Computed values

Formula & Space group & Method & r2SCAN BTE mean free path Λ50 at 50% thermal conductivity accumulation at 300 K [nm] & Four-phonon scattering fraction for heat-carrying modes at 300 K from the Boltzmann transport equation with r2SCAN [%] \\
\hline
Mg2Al3CrS8 & R-3m & r2SCAN & 85.2 & 4.1 \\